First-principles data

* CaCu4As2 (space group R-3m, #166): HSE06 with spin–orbit coupling thermopower of the undoped material at 300 K assuming DOS-proportional scattering -10 μV K⁻¹, thermopower of the undoped material at 600 K assuming DOS-proportional scattering -7 μV K⁻¹, thermopower of the undoped material at 900 K assuming DOS-proportional scattering -6 μV K⁻¹
* RhPS4 (space group P-1): r²SCAN with spin–orbit coupling (remark: The undoped crystal's own electrons and holes change the coefficient by 10 μV/K or more up to 10¹⁸ per cm³ at 900 K, and the second set's often at heavier doping and lower temperature too. Those values hang on the gap, and on giving electrons and holes the same relaxation time. r2SCAN usually makes a gap too narrow. HSE06 gives these bands a gap of 2.11 eV) thermopower of the undoped material at 900 K assuming DOS-proportional scattering -149 μV K⁻¹
* Ba3TeS2 (space group P-3m1): r²SCAN with spin–orbit coupling thermopower of the undoped material at 900 K assuming DOS-proportional scattering -660 μV K⁻¹
* K2CuNbSe4 (space group Fddd): r²SCAN with spin–orbit coupling thermopower of the undoped material at 900 K assuming DOS-proportional scattering -245 μV K⁻¹
* CuInZrSe3 (space group Cmcm, #63): r²SCAN with spin–orbit coupling (remark: The undoped crystal's own electrons and holes change the coefficient by 10 μV/K or more up to 10¹⁹ per cm³ at 600 K and up to 10²⁰ at 900 K, and the second set's often at heavier doping and lower temperature too. Those values hang on the gap, and on giving electrons and holes the same relaxation time. r2SCAN usually makes a gap too narrow. HSE06 gives these bands a gap of 0.78 eV) thermopower of the undoped material at 300 K assuming DOS-proportional scattering 345 μV K⁻¹, thermopower of the undoped material at 600 K assuming DOS-proportional scattering 139 μV K⁻¹, thermopower of the undoped material at 900 K assuming DOS-proportional scattering 59 μV K⁻¹
* CaLa4Cu6S10 (space group P-1, #2): r²SCAN with spin–orbit coupling thermopower of the undoped material at 900 K assuming DOS-proportional scattering 702 μV K⁻¹
* LiYbBi (space group Pnma, #62): r²SCAN with spin–orbit coupling (remark: The undoped crystal's own electrons and holes change the coefficient by 10 μV/K or more up to 10²¹ per cm³ at 300 K, up to 10²¹ at 600 K and up to 10²¹ at 900 K, and the second set's often at heavier doping and lower temperature too. Those values, of which some even have their sign reversed, hang on the overlap, and on giving electrons and holes the same relaxation time. r2SCAN can close a real gap; The holes are so heavy that they may hop rather than move in bands, which the calculation assumes) thermopower of the undoped material at 300 K assuming DOS-proportional scattering -92 μV K⁻¹, thermopower of the undoped material at 600 K assuming DOS-proportional scattering -62 μV K⁻¹, thermopower of the undoped material at 900 K assuming DOS-proportional scattering -42 μV K⁻¹
* Ag2ZnSnTeS3 (space group Cm, #8): HSE06 with spin–orbit coupling thermopower of the undoped material at 600 K assuming DOS-proportional scattering -719 μV K⁻¹, thermopower of the undoped material at 900 K assuming DOS-proportional scattering -467 μV K⁻¹
* Sr3TeS2 (space group P-3m1, #164): r²SCAN with spin–orbit coupling thermopower of the undoped material at 900 K assuming DOS-proportional scattering -392 μV K⁻¹
* ZnTe (space group P6422): r²SCAN with spin–orbit coupling (remark: The undoped crystal's own electrons and holes change the coefficient by 10 μV/K or more up to 10¹⁸ per cm³ at 900 K, and the second set's often at heavier doping and lower temperature too. Those values hang on the gap, and on giving electrons and holes the same relaxation time. r2SCAN usually makes a gap too narrow. HSE06 gives these bands a gap of 1.28 eV) thermopower of the undoped material at 600 K assuming DOS-proportional scattering -456 μV K⁻¹, thermopower of the undoped material at 900 K assuming DOS-proportional scattering -291 μV K⁻¹
* TeSe2 (space group P-3m1): HSE06 with spin–orbit coupling thermopower of the undoped material at 300 K assuming DOS-proportional scattering -254 μV K⁻¹, thermopower of the undoped material at 600 K assuming DOS-proportional scattering -125 μV K⁻¹, thermopower of the undoped material at 900 K assuming DOS-proportional scattering -86 μV K⁻¹
* Ba6Te2Se3S (space group C2/m, #12): r²SCAN with spin–orbit coupling thermopower of the undoped material at 900 K assuming DOS-proportional scattering -558 μV K⁻¹
* Li3LaBi2 (space group P-3m1): HSE06 with spin–orbit coupling thermopower of the undoped material at 300 K assuming DOS-proportional scattering 29 μV K⁻¹, thermopower of the undoped material at 600 K assuming DOS-proportional scattering 48 μV K⁻¹, thermopower of the undoped material at 900 K assuming DOS-proportional scattering 54 μV K⁻¹
* chalcopyrite Ga0.5Al0.5As: r²SCAN with spin–orbit coupling thermopower of the undoped material at 900 K assuming DOS-proportional scattering 11 μV K⁻¹
* IrBiP (space group P21/c): HSE06 with spin–orbit coupling thermopower of the undoped material at 300 K assuming DOS-proportional scattering -72 μV K⁻¹, thermopower of the undoped material at 600 K assuming DOS-proportional scattering -122 μV K⁻¹, thermopower of the undoped material at 900 K assuming DOS-proportional scattering -104 μV K⁻¹
* Nb2FePdSn2 (space group I-42d, #122): r²SCAN with spin–orbit coupling (remark: The undoped crystal's own electrons and holes change the coefficient by 10 μV/K or more up to 10¹⁹ per cm³ at 600 K and up to 10²⁰ at 900 K, and the second set's often at heavier doping and lower temperature too. Those values, of which some even have their sign reversed, hang on the gap, and on giving electrons and holes the same relaxation time. HSE06 gives these bands a gap of 0.81 eV) thermopower of the undoped material at 600 K assuming DOS-proportional scattering -380 μV K⁻¹, thermopower of the undoped material at 900 K assuming DOS-proportional scattering -252 μV K⁻¹
* LiBaAs (space group P-6m2, #187): r²SCAN with spin–orbit coupling (remark: The undoped crystal's own electrons and holes change the coefficient by 10 μV/K or more up to 10¹⁸ per cm³ at 900 K, and the second set's often at heavier doping and lower temperature too. Those values hang on the gap, and on giving electrons and holes the same relaxation time. r2SCAN usually makes a gap too narrow. HSE06 gives these bands a gap of 1.20 eV) thermopower of the undoped material at 600 K assuming DOS-proportional scattering -523 μV K⁻¹, thermopower of the undoped material at 900 K assuming DOS-proportional scattering -293 μV K⁻¹
* Nb2Be17 (space group R-3m, #166): r²SCAN with spin–orbit coupling (remark: The undoped crystal's own electrons and holes change the coefficient by 10 μV/K or more up to 10²¹ per cm³ at 300 K, up to 10²¹ at 600 K and up to 10²¹ at 900 K, and the second set's often at heavier doping and lower temperature too. Those values hang on the overlap, and on giving electrons and holes the same relaxation time) thermopower of the undoped material at 300 K assuming DOS-proportional scattering -2 μV K⁻¹, thermopower of the undoped material at 600 K assuming DOS-proportional scattering -5 μV K⁻¹, thermopower of the undoped material at 900 K assuming DOS-proportional scattering -5 μV K⁻¹
* BaAl2As2 (space group P2_1/c, #14): r²SCAN with spin–orbit coupling (remark: The undoped crystal's own electrons and holes change the coefficient by 10 μV/K or more up to 10¹⁸ per cm³ at 900 K, and the second set's often at heavier doping and lower temperature too. Those values hang on the gap, and on giving electrons and holes the same relaxation time. r2SCAN usually makes a gap too narrow. HSE06 gives these bands a gap of 1.51 eV) thermopower of the undoped material at 600 K assuming DOS-proportional scattering -458 μV K⁻¹, thermopower of the undoped material at 900 K assuming DOS-proportional scattering -262 μV K⁻¹
* AgGaSeS (space group I212121): r²SCAN with spin–orbit coupling (remark: The undoped crystal's own electrons and holes change the coefficient by 10 μV/K or more up to 10¹⁸ per cm³ at 900 K, and the second set's often at heavier doping and lower temperature too. Those values hang on the gap, and on giving electrons and holes the same relaxation time. r2SCAN usually makes a gap too narrow. HSE06 gives these bands a gap of 1.83 eV) thermopower of the undoped material at 900 K assuming DOS-proportional scattering -652 μV K⁻¹
* BaTe2 (space group I4/mcm, #140): HSE06 with spin–orbit coupling thermopower of the undoped material at 600 K assuming DOS-proportional scattering 716 μV K⁻¹, thermopower of the undoped material at 900 K assuming DOS-proportional scattering 507 μV K⁻¹
* ordered Hg0.5Zn0.5Te (space group Pmn2_1, #31): HSE06 with spin–orbit coupling thermopower of the undoped material at 600 K assuming DOS-proportional scattering -585 μV K⁻¹, thermopower of the undoped material at 900 K assuming DOS-proportional scattering -386 μV K⁻¹
* Bi2Te3 (space group R3m, #160): r²SCAN with spin–orbit coupling (remark: The undoped crystal's own electrons and holes change the coefficient by 10 μV/K or more up to 10¹⁸ per cm³ at 300 K, up to 10²⁰ at 600 K and up to 10²⁰ at 900 K, and the second set's often at heavier doping and lower temperature too. Those values, of which some even have their sign reversed, hang on the gap, and on giving electrons and holes the same relaxation time. r2SCAN usually makes a gap too narrow. HSE06 gives these bands a gap of 0.25 eV) thermopower of the undoped material at 300 K assuming DOS-proportional scattering -371 μV K⁻¹, thermopower of the undoped material at 600 K assuming DOS-proportional scattering -228 μV K⁻¹, thermopower of the undoped material at 900 K assuming DOS-proportional scattering -175 μV K⁻¹
* Cu2CdSnSeS3 (space group Cm): HSE06 with spin–orbit coupling thermopower of the undoped material at 600 K assuming DOS-proportional scattering -798 μV K⁻¹, thermopower of the undoped material at 900 K assuming DOS-proportional scattering -522 μV K⁻¹
* Cd2Zn2TeSe3 (space group C2, #5): HSE06 with spin–orbit coupling thermopower of the undoped material at 900 K assuming DOS-proportional scattering -912 μV K⁻¹
* Sr2CdAs2 (space group Cmc2_1, #36): HSE06 with spin–orbit coupling thermopower of the undoped material at 600 K assuming DOS-proportional scattering -985 μV K⁻¹, thermopower of the undoped material at 900 K assuming DOS-proportional scattering -668 μV K⁻¹
* ordered Hg0.5Cd0.5Te (space group Cm, #8): r²SCAN with spin–orbit coupling (remark: The undoped crystal's own electrons and holes change the coefficient by 10 μV/K or more up to 10¹⁸ per cm³ at 300 K, up to 10¹⁹ at 600 K and up to 10¹⁹ at 900 K, and the second set's often at heavier doping and lower temperature too. Those values, of which some even have their sign reversed, hang on the gap, and on giving electrons and holes the same relaxation time. r2SCAN usually makes a gap too narrow. HSE06 gives these bands a gap of 0.46 eV) thermopower of the undoped material at 300 K assuming DOS-proportional scattering -118 μV K⁻¹, thermopower of the undoped material at 600 K assuming DOS-proportional scattering -58 μV K⁻¹, thermopower of the undoped material at 900 K assuming DOS-proportional scattering -45 μV K⁻¹
* BaMg4Ge3 (space group P4/mmm, #123): r²SCAN with spin–orbit coupling (remark: The undoped crystal's own electrons and holes change the coefficient by 10 μV/K or more up to 10²⁰ per cm³ at 300 K, up to 10²¹ at 600 K and up to 10²¹ at 900 K, and the second set's often at heavier doping and lower temperature too. Those values hang on the overlap, and on giving electrons and holes the same relaxation time. r2SCAN can close a real gap. HSE06 gives these bands no gap) thermopower of the undoped material at 300 K assuming DOS-proportional scattering -28 μV K⁻¹, thermopower of the undoped material at 600 K assuming DOS-proportional scattering -48 μV K⁻¹, thermopower of the undoped material at 900 K assuming DOS-proportional scattering -50 μV K⁻¹
* Sr4N2S (space group Cmcm, #63): HSE06 with spin–orbit coupling thermopower of the undoped material at 900 K assuming DOS-proportional scattering -734 μV K⁻¹
* BeCdGe2P4 (space group I-4, #82): HSE06 with spin–orbit coupling thermopower of the undoped material at 900 K assuming DOS-proportional scattering -161 μV K⁻¹
* Cu2CdSiTeS3 (space group Cm, #8): r²SCAN with spin–orbit coupling (remark: The undoped crystal's own electrons and holes change the coefficient by 10 μV/K or more up to 10¹⁸ per cm³ at 900 K, and the second set's often at heavier doping and lower temperature too. Those values hang on the gap, and on giving electrons and holes the same relaxation time. r2SCAN usually makes a gap too narrow. HSE06 gives these bands a gap of 1.70 eV) thermopower of the undoped material at 600 K assuming DOS-proportional scattering -828 μV K⁻¹, thermopower of the undoped material at 900 K assuming DOS-proportional scattering -540 μV K⁻¹
* Tl4O3 (space group P21/m): r²SCAN with spin–orbit coupling (remark: The undoped crystal's own electrons and holes change the coefficient by 10 μV/K or more up to 10¹⁸ per cm³ at 900 K, and the second set's often at heavier doping and lower temperature too. Those values hang on the gap, and on giving electrons and holes the same relaxation time. r2SCAN usually makes a gap too narrow. HSE06 gives these bands a gap of 1.19 eV) thermopower of the undoped material at 600 K assuming DOS-proportional scattering -713 μV K⁻¹, thermopower of the undoped material at 900 K assuming DOS-proportional scattering -501 μV K⁻¹